## VMo4Si3 (I4/mcm)
PBEsol+DMFT results
Sommerfeld coefficient γ: 13.152 mJ/(mol K²)